ZrAgZn$_{17}$ (space group R3m)
functional: r2SCAN
interband contribution to ε$_2$ at 3 eV: 22
interband contribution to ε$_2$ at 5 eV: 4.6

crystalline Tc$_3$Ir electrode on Al$_2$O$_3$, interfacial oxygen 2 nm⁻²
functional: r2SCAN with HSE06 band edges
remark: a learned potential made the glass; doubtful
Schottky barrier Φ$_p$: 3.62 eV

Sr2CrSbO6 (space group P21/c)
functional: HSE06
calculated smallest direct gap: 3.44 eV
calculated E$_g$ (with SOC): 3.42 eV

RbKSiSe$_2$S (space group C2/m)
functional: r2SCAN + spin-orbit coupling
r2SCAN E$_g$ w/ SOC: 2.85 eV

AgGaSTe (space group I2$_1$2$_1$2$_1$)
functional: PBEsol
volume: 25.0 Å³ per atom

La$_2$PdAuZn$_4$ (space group Amm2)
functional: r2SCAN
CIELAB lightness L*: 80
color coordinate a*: -4
b* value: 4
chroma C*: 6

SrCaO$_2$ (space group R$\bar{3}$m), CB electrons
functional: r2SCAN + spin-orbit coupling
600 K Seebeck coefficient when doped to 1e+18 carriers per cubic centimeter: -614 μV/K
600 K Seebeck coefficient when doped to 1e+19 carriers per cubic centimeter: -416 μV/K
600 K Seebeck coefficient when doped to 1e+20 carriers per cubic centimeter: -224 μV/K
600 K Seebeck coefficient when doped to 1e+21 carriers per cubic centimeter: -74 μV/K

TaVMoC$_2$ (space group R3m)
functional: N12
density of electronic states g(E) within roughly 0.2 eV on either side of the Fermi level: 0.672 states/eV per atom